First-principles data

CuNOF4 (space group Cc) by r²SCAN+U → net magnetic moment per formula unit 0.00 μB
GeOsS (space group P2/m) by r2SCAN meta-GGA → net magnetic moment per formula unit 0.00 μB
Li2Ag7Ga3 (space group I4/mmm, tetragonal) by r2SCAN meta-GGA → net magnetic moment per formula unit 0.00 μB
Cu2BeSiS4 (space group I-42m, tetragonal) by r²SCAN+rVV10 → net magnetic moment per formula unit 0.00 μB